HSE06 hybrid DFT gives trigonal Hg2TaNbO6 (P3) a unit-cell volume of 183.1 Å³, a number of formula units Z of 1 and a volume per atom of 18.31 Å³.
r2SCAN meta-GGA predicts that hexagonal Al5O8 (P63mc) has a unit-cell volume (Z = 2) of 237.6 Å³ and a volume per atom of 9.140 Å³.
PET-OMat-S (machine-learned potential) predicts that orthorhombic ZrZnPbAl (Pmmm) has a unit-cell volume (4 atoms) of 80.17 Å³ and a volume per atom of 20.04 Å³.
r2SCAN meta-GGA predicts that orthorhombic TaMoCN (Pmm2) has a unit-cell volume of 84.56 Å³ and a number of atoms in the cell of 8.
GGA-PBEsol gives cubic Rb2SiF6 (Fm-3m) a unit-cell volume of 597.3 Å³ and a number of atoms in the cell of 36.
r2SCAN+rVV10 gives cubic Cs2NaSbBr6 (Fm-3m) a unit-cell volume (40 atoms) of 1420 Å³.
GGA-PBEsol predicts that thortveitite-type In2Si2O7 has a unit-cell volume of 264.5 Å³ and a number of formula units Z of 2.
r2SCAN meta-GGA predicts that hexagonal LuMgCu (P-62m) has a unit-cell volume (Z = 3) of 180.5 Å³.
MEAM (force field) predicts that tetragonal V3Ni2 (I4/mmm) has a unit-cell volume (Z = 2) of 126.2 Å³.
r2SCAN+U predicts that Pb4Fe3O8Br (P4/mmm) has a unit-cell volume (16 atoms) of 242.2 Å³.
r2SCAN+rVV10 predicts that monoclinic Zr2BiTe (P21/c) has a unit-cell volume (Z = 4) of 405.8 Å³.
r2SCAN+U predicts that orthorhombic MgHg2Se3 (Imm2) has a unit-cell volume (12 atoms) of 340.6 Å³.
GGA-PBEsol gives BiTe3 (R3m) a unit-cell volume (hexagonal axes, 12 atoms) of 375.1 Å³ and a volume per atom of 31.25 Å³.
HSEsol gives μ-phase Ta6Ni7 a unit-cell volume (hexagonal axes, 39 atoms) of 518.1 Å³ and a volume per atom of 13.28 Å³.
GGA-PBE predicts that rhombohedral AlSb (R-3m) (remark: doubtful: the k-mesh, or the interpolation on it, may be too coarse) has a unit-cell volume (hexagonal axes) of 138.8 Å³, a number of formula units Z of 3 and a volume per atom of 23.13 Å³.
r2SCAN+rVV10 predicts that tetragonal NaAl3Ge (P4/nmm) has a unit-cell volume of 187.2 Å³, a number of formula units Z of 2 and a volume per atom of 18.72 Å³.
r2SCAN0 predicts that orthorhombic AlSnF5 (P212121) has a unit-cell volume (28 atoms) of 377.4 Å³.
PET-OMAD-S+D3(BJ) (machine-learned potential) gives monoclinic WMoS2Se2 (Pm) a unit-cell volume of 211.9 Å³, a number of formula units Z of 2 and a volume per atom of 17.66 Å³.
GGA-PBEsol gives Cs2ScCoBr6 (P-3m1) a unit-cell volume (10 atoms) of 301.6 Å³ and a volume per atom of 30.16 Å³.
r2SCAN meta-GGA gives Fe2TlSe2 (I4/mmm) (remark: doubtful: it relaxed to a cell whose proportions differ from the given one's by over 8%) a unit-cell volume of 216.8 Å³ and a number of formula units Z of 2.
r2SCAN+D3(BJ) predicts that monoclinic ZrNbSn2S8 (Pm) has a unit-cell volume of 271.2 Å³ and a number of atoms in the cell of 12.
DFT-LDA gives hexagonal AlB2N3 (P63/mcm) a unit-cell volume of 127.7 Å³ and a number of formula units Z of 2.
PBEsol+D3(BJ) predicts that monoclinic CdHgMgO3 (Cc) has a unit-cell volume (Z = 4) of 352.9 Å³.
r2SCAN+rVV10 predicts that HfTi3N4 (Cmmm) has a unit-cell volume (16 atoms) of 160.2 Å³.
r2SCAN+rVV10 predicts that FeAu7 (Fm-3m) (remark: not the ground state) has a unit-cell volume of 538.1 Å³ and a number of formula units Z of 4.
r2SCAN meta-GGA gives tetragonal Ru3PtTiSi5 (P4mm) a unit-cell volume of 131.9 Å³, a number of atoms in the cell of 10 and a volume per atom of 13.19 Å³.
r2SCAN+rVV10 predicts that tetragonal TlSr4O5 (I4/m) has a unit-cell volume of 336.4 Å³ and a number of atoms in the cell of 20.
DFT-LDA gives tetragonal LaCoBN (P4/nmm) a unit-cell volume of 97.70 Å³, a number of atoms in the cell of 8 and a volume per atom of 12.21 Å³.
r2SCAN+U predicts that monoclinic LiCu2BP2O8(OH)2 (C2/c) has a unit-cell volume (72 atoms) of 694.8 Å³.
GGA-PBEsol predicts that tetragonal ScNaF4 (P4/mmm) has a unit-cell volume of 69.13 Å³ and a number of atoms in the cell of 6.
MACE-MPA-0 (machine-learned potential) gives ZrAu6Al (P4/mmm) a unit-cell volume of 144.5 Å³ and a number of formula units Z of 1.
DFT-LDA predicts that CsCl-type LiAu has a unit-cell volume (2 atoms) of 27.13 Å³.